Calculations on CuNiAs2 (P-3m1) with DFT (r2SCAN) yield an energy above the convex hull of 56 meV per atom, a cohesive energy of 3.73 eV/atom, a density of states at the Fermi energy of 0.34 per eV per atom, an unenhanced Sommerfeld coefficient γ of 3.20 mJ/(mol K²) and a density ρ of 7.51 g/cc.